According to r²SCAN, monoclinic La2Ni2InAl (Cm, No. 8) has an E_hull of 17 meV atom⁻¹, an energy of cohesion of 4.40 eV per atom, a N(E_F) of 0.49 per eV per atom, a bare Sommerfeld coefficient of 6.96 mJ/(mol K²) and a mass density of 6.80 g cm⁻³.

According to r²SCAN, orthorhombic CrFe14Si (Cmmm, No. 65) has an E_hull of 38 meV atom⁻¹, an energy of cohesion of 4.62 eV per atom, a N(E_F) of 0.58 per eV per atom, a bare Sommerfeld coefficient of 21.8 mJ/(mol K²) and a mass density of 7.63 g cm⁻³.

At the r²SCAN+rVV10 level, tetragonal PaInBi2 (P4/mmm, No. 123) shows an E_hull of 23 meV atom⁻¹, an energy of cohesion of 3.88 eV per atom, a N(E_F) of 0.50 per eV per atom, a bare Sommerfeld coefficient of 4.76 mJ/(mol K²), a mass density of 11.7 g cm⁻³ and a heat of formation with spin-orbit effects included of -0.222 eV per atom.

At the r²SCAN level, orthorhombic TiAuGaAl (Pmmm, No. 47) shows an E_hull of 19 meV atom⁻¹, an energy of cohesion of 4.12 eV per atom, a N(E_F) of 0.48 per eV per atom, a bare Sommerfeld coefficient of 4.56 mJ/(mol K²), a mass density of 8.99 g cm⁻³ and a heat of formation with spin-orbit effects included of -0.503 eV per atom.